[DFT-r2SCAN] orthorhombic BaAcGa3O7 [Cmm2, no. 35]: Bader partial charge averaged over Ba sites = 1.62 e, Bader partial charge averaged over Ga sites = 1.89 e, Bader partial charge averaged over Ac sites = 2.35 e, Bader partial charge averaged over O sites = -1.38 e
[evGW0@r²SCAN] monoclinic Na2In3Br5 [C2/m, no. 12]: calculated VBM–CBM gap = 3.35 eV
[r²SCAN+rVV10] monoclinic Ba2SiTe2Se2 [P21/m, no. 11], at 300 K: lattice contribution to the thermal conductivity along a within one grain of size 100 nm = 0.71 W/(m K), phonon thermal conductivity in the b direction inside one 100 nm grain = 1.1 W/(m K), single-grain lattice thermal conductivity κl (c axis, 100 nm grain) = 0.80 W/(m K)
[r²SCAN+rVV10] tetragonal HgCdTe2 [I-42d, no. 122], at 300 K: percentage ratio of third-order to harmonic forces under classical thermal sampling = 26, % of heat-carrying phonon scattering from 4ph processes = 41, percent of lattice heat conduction due to interband phonon tunneling = 15
[DFT-r2SCAN] tetragonal ThRh4B4 [P42/nmc, no. 137]: Im ε_inter at ħω = 0.5 eV = 58, Im ε_inter at ħω = 0.75 eV = 54, Im ε_inter at ħω = 1 eV = 33, Im ε_inter at ħω = 1.25 eV = 27, Im ε_inter at ħω = 1.5 eV = 23, Im ε_inter at ħω = 2 eV = 17
[DFT-r2SCAN] hexagonal Co3Ni [P-6m2, no. 187]: Bader partial charge averaged over Co sites = 0.04 e, Bader partial charge averaged over Ni sites = -0.11 e
[r²SCAN+rVV10] Ag2MgSnTe4 [I-4], at 300 K: frequency ω at which the normalized cumulative κL of 100 nm grains reaches 50% = 25 1/cm, frequency ω at which the normalized cumulative κL of 100 nm grains reaches 90% = 68 1/cm
[DFT-r2SCAN] trigonal Ga6P2AsSb3 [P3m1, no. 156]: lowest optical-branch frequency at the BZ center (negative for an imaginary mode) = 34.83 1/cm
[DFT-r2SCAN] sinoite (Si2N2O), F-P pair (F(O)–P(Si)): double donor level (+2/+1) above Ev = 1.26 eV, donor level (+1/0) above Ev = 1.67 eV, transition level (0/−2) above Ev = 4.54 eV
[DFT-r2SCAN] tetragonal FeNiP [P4/nmm, no. 129]: electric field gradient Vzz at Fe = -5.98 ×10²¹ V/m², ηQ(Fe) = 0.00, electric field gradient Vzz at Ni = 1.91 ×10²¹ V/m², ηQ(Ni) = 0.00, Ni quadrupolar coupling magnitude = 7.46 MHz, highest zero-field quadrupole resonance frequency of the Ni nuclei = 3.73 MHz
[r²SCAN+rVV10] trigonal Hf2SeS3 [P-3m1, no. 164], at 300 K: frequency ω at which the normalized cumulative κL of 100 nm grains reaches 50% = 55 1/cm, frequency ω at which the normalized cumulative κL of 100 nm grains reaches 90% = 118 1/cm
[r²SCAN with spin–orbit coupling] Bi2Cu2O2TeSe [P4mm], electrons (remark: The undoped crystal's own electrons and holes change the coefficient by 10 μV/K or more up to 10¹⁹ per cm³ at 300 K, up to 10²⁰ at 600 K and up to 10²⁰ at 900 K, and the second set's often at heavier doping and lower temperature too. Those values, of which some even have their sign reversed, hang on the gap, and on giving electrons and holes the same relaxation time. r2SCAN can close a real gap. HSE06 gives these bands a gap of 0.24 eV): max. power factor/τ (T = 300 K) = 8.5 ×10¹⁰ W/(m K² s), max. power factor/τ (T = 600 K) = 29 ×10¹⁰ W/(m K² s), max. power factor/τ (T = 900 K) = 51 ×10¹⁰ W/(m K² s)